formula	symmetry	functional	result
NaAl11O17	#194	MS2	unit cell volume 610.7 Å³; number of atoms in the cell 58; volume per atom 10.53 Å³
NiO	I4/mmm	vdW-DF	conventional cell volume (4 atoms) 39.53 Å³
L21 FeCo2In	-	PET-OMat-S (machine-learned potential)	volume of the conventional unit cell (16 atoms) 213.0 Å³
Sn2Te3	#1	HSE	unit cell volume 335.8 Å³; number of formula units Z 2
Zr3Fe2Rh	#123	GGA-PBEsol	unit cell volume 96.02 Å³; number of formula units Z 1; volume per atom 16.00 Å³
LaRh2Si	#63	r²SCAN	unit-cell volume 301.4 Å³; number of formula units Z 4
Cr4GaAlC2	#187	LDA	conventional cell volume 83.83 Å³; number of formula units Z 1
CaF2	#225	LAK	unit-cell volume 160.8 Å³; number of atoms in the cell 12